Computed values

We ran HSE on an In substitutional on Ga paired with F in an interstitial position (In_Ga–F_i) in wurtzite GaN (remark: In_Ga–F_i(+1) is lower with its parts further apart; In_Ga–F_i can rearrange into a lower defect; the host may rearrange around In_Ga–F_i(+1); shallow levels aren't counted) and found that its maximum stable defect charge q is 1 e.

When the Zr vacancy paired with H in an interstitial position (V_Zr–H_i) in ordered Hf0.5Zr0.5O2 (Pc) (ordered alloy) is calculated with HSE (remark: the host may rearrange around v_Zr–H_i(+2); a lower state of v_Zr–H_i(+2) may be missing; shallow levels aren't counted), the maximum stable defect charge q is 2 e.

We ran HSE on S on C's site next to interstitial F in 4H-SiC (P63mc) (remark: shallow levels aren't counted) and found that its maximum stable defect charge q is 3 e and its minimum stable charge is -1 e.

We ran HSE on a N antisite on the O site paired with an O antisite on the N site (N_O–O_N) in Si2N2O (Cmc21) (remark: shallow levels aren't counted) and found that its maximum stable defect charge q is 1 e and its minimum stable charge is -2 e.

We ran HSE on a Ti substitutional on Mo (Ti_Mo) in 2H-MoS2 (P63/mmc) (remark: shallow levels aren't counted) and found that its maximum stable defect charge q is 0 e and its minimum stable charge is -2 e.

When substitutional Be paired with substitutional N (Be_C–N_C) in diamond (C) is calculated with HSE (remark: shallow levels aren't counted), the maximum stable defect charge q is 1 e and the minimum stable charge is -1 e.

When La on Al's site next to interstitial H in alpha-Al2O3 (R-3c) is calculated with HSE (remark: the host may rearrange around La_Al–H_i(+3); shallow levels aren't counted), the maximum stable defect charge q is 3 e.

When a Mg substitutional on Hf paired with a S substitutional on O (Mg_Hf–S_O) in m-HfO2 is calculated with HSE (remark: Mg_Hf–S_O(+6) may not be converged; shallow levels aren't counted), the maximum stable defect charge q is 6 e.

We ran HSE on a B substitutional on Al paired with a Be substitutional on Al (B_Al–Be_Al) in wurtzite AlN (P63mc) (remark: the host may rearrange around B_Al–Be_Al(+1); shallow levels aren't counted) and found that its maximum stable defect charge q is 1 e.